Calculated properties

r2SCAN+rVV10 run on KPbIO6 (space group P312, trigonal) finished: volume of the unit cell = 147.2 Å³, number of atoms in the cell = 9, volume per atom = 16.36 Å³
r2SCAN meta-GGA run on ScCoPdIn (space group F-43m, cubic) finished: cell volume V = 264.6 Å³, number of formula units Z = 4
PET-OMAD-S (machine-learned potential) run on elemental antimony (space group P6/mmm, hexagonal) finished: unit cell volume = 28.05 Å³, number of atoms in the cell = 1
PET-MAD-S 1.6 (machine-learned potential) run on PtPb3Se3Te (space group P4/mmm, tetragonal) finished: cell volume V = 220.0 Å³, number of formula units Z = 1
r2SCAN meta-GGA run on Mn3B (space group I-42m, tetragonal) finished: unit cell volume = 291.2 Å³, number of formula units Z = 8
HSE06+D3 run on KNbS2 (space group P63/mmc, hexagonal) finished: unit cell volume (8 atoms) = 150.1 Å³
r2SCAN+U run on quadruple perovskite LaCu3Cr4O12 finished: unit cell volume (40 atoms) = 392.0 Å³
r2SCAN+rVV10 run on Ti3MoNi2 (space group P4/mmm, tetragonal) finished: volume of the unit cell (6 atoms) = 84.20 Å³, volume per atom = 14.03 Å³
PET-OMat-S (machine-learned potential) run on Fe2S3N (space group Cc, monoclinic) finished: cell volume = 286.6 Å³, number of formula units Z = 4, volume per atom = 11.94 Å³
r2SCAN meta-GGA run on C14 zirconium dialuminide (space group P63/mmc, hexagonal) finished: unit-cell volume = 211.0 Å³, number of atoms in the cell = 12
r2SCAN+rVV10 run on aurous chloride (space group Ibam, orthorhombic) finished: cell volume V = 390.1 Å³, number of atoms in the cell = 16
GGA-PBE run on BiAlO3 (space group R3m, rhombohedral) finished: unit cell volume (hexagonal axes) = 171.5 Å³, number of formula units Z = 3